Calculated properties

[HSE06] MgGa₂V₃O₈ (space group #12), (110) facet, top layer Ga, then 4 O, from the bulk band edges: surface electron affinity (EA) = 3.82 eV
[HSE06] Cs₂NpO₂Cl₄ (space group #139): computed smallest valence-to-conduction band separation at the same k-point = 3.68 eV